First-principles data

Compound, Space group, System, Theory, Result
orthorhombic ZnGeN₂, -, "neutral N vacancy defect, site 4a at 0.07 0.61 0.36, N-rich", r²SCAN, unrelaxed defect formation energy 3.49 eV; change in net magnetisation 1 Bohr magnetons
NpO2Cl2, Pnma, -, HSE06, calculated smallest direct gap 2.70 eV
Sc₃Cu₂In₃, "P6̄2m, hexagonal", -, r²SCAN, density of states at the Fermi energy 0.51 per eV per atom
Sc₂Al₃Ge, "R3̄m, rhombohedral", -, r²SCAN, density of states at the Fermi energy 0.31 per eV per atom